DFT results

With DFT-r2SCAN, we obtain for Zr3Mn7Fe2 (space group R-3m) an energy above hull of 115 meV/atom, a cohesive energy of 4.11 eV/atom, a states at Fermi level of 0.80 per eV per atom, an unenhanced Sommerfeld coefficient of 22.8 mJ/(mol K²) and a density of 6.96 g/cm³.
Calculations on WAlO₄ (space group C2/m, No. 12) with first-order quasi-harmonic phonons in HSE06 (with r2SCAN's k-mesh correction) yield a mean linear thermal expansion at 300 K by HSE06 of 4.0 10⁻⁶/K, a mean linear thermal expansion from 300 to 1000 K by HSE06 of 5.5 10⁻⁶/K, a mean Grüneisen parameter at 300 K by HSE06 of 1.08, a thermal pressure coefficient at 300 K by HSE06 of 3.10 MPa/K, a Reuss bulk modulus at 300 K by HSE06 of 255.9 GPa and a heat capacity at constant pressure at 300 K by HSE06 of 103.2 J/(mol K).